Simulation summary

[MACE-MPA-0 (machine-learned potential)] rhombohedral In2Al2O3S3 in No. 146: unit-cell volume (hexagonal axes, 30 atoms) = 438.4 Å³